DFT results

With r2SCAN+rVV10, we obtain for La₆Sb₃TeSe₂ (C2/m, #12) a 11 component of the elastic stiffness tensor in Voigt notation of 146 GPa, a 12 component of the elastic stiffness tensor in Voigt notation of 19.3 GPa, a 13 component of the elastic stiffness tensor in Voigt notation of 22.5 GPa, a 22 component of the elastic stiffness tensor in Voigt notation of 107 GPa, a 23 component of the elastic stiffness tensor in Voigt notation of 62.9 GPa and a 33 component of the elastic stiffness tensor in Voigt notation of 102 GPa.
Calculations on LaAuS₂ (P2₁/m, #11) with r2SCAN+rVV10 yield a 11 component of the elastic stiffness tensor in Voigt notation of 74.8 GPa, a 12 component of the elastic stiffness tensor in Voigt notation of 29.6 GPa, a 13 component of the elastic stiffness tensor in Voigt notation of 26.8 GPa, a 22 component of the elastic stiffness tensor in Voigt notation of 108 GPa, a 23 component of the elastic stiffness tensor in Voigt notation of 35.5 GPa and a 33 component of the elastic stiffness tensor in Voigt notation of 42.9 GPa.
Calculations on C14H10N4 (P-1) with r2SCAN+rVV10 yield a 11 component of the elastic stiffness tensor in Voigt notation of 35.0 GPa, a 12 component of the elastic stiffness tensor in Voigt notation of 8.3 GPa, a 13 component of the elastic stiffness tensor in Voigt notation of 21.9 GPa, a 22 component of the elastic stiffness tensor in Voigt notation of 19.4 GPa, a 23 component of the elastic stiffness tensor in Voigt notation of 4.8 GPa and a 33 component of the elastic stiffness tensor in Voigt notation of 73.6 GPa.
Calculations on C25H24AgN8O3P (P1) with r2SCAN+rVV10 yield a 45 component of the elastic stiffness tensor in Voigt notation of -0.4 GPa, a 46 component of the elastic stiffness tensor in Voigt notation of 1.1 GPa and a 56 component of the elastic stiffness tensor in Voigt notation of 0.0 GPa.
With r2SCAN, we obtain for Ba₂Ga₂Ge₂P (C2/m, #12) a 46 component of the elastic stiffness tensor in Voigt notation of -6.9 GPa.
Calculations on Nb2Fe (I4/mcm) with r2SCAN yield a 11 component of the elastic stiffness tensor in Voigt notation of 249 GPa, a 12 component of the elastic stiffness tensor in Voigt notation of 136 GPa, a 13 component of the elastic stiffness tensor in Voigt notation of 139 GPa, a 33 component of the elastic stiffness tensor in Voigt notation of 281 GPa, a 44 component of the elastic stiffness tensor in Voigt notation of 47.5 GPa and a 66 component of the elastic stiffness tensor in Voigt notation of 55.1 GPa.
Calculations on LaY2N3 (C2/m) with r2SCAN yield a 46 component of the elastic stiffness tensor in Voigt notation of -2.4 GPa.
Calculations on BiMnWO₆ (Cc, #9) with r2SCAN+U yield a 46 component of the elastic stiffness tensor in Voigt notation of 17.6 GPa.